First-principles data

Calculations on KZnBe3F9(11-20) surface in P-6c2, no. 188 (top layer F, then a half layer of Be2F4, F, Be and 4 F, from the bulk band edges) with HSE yield a surface ionization energy of 11.8 eV.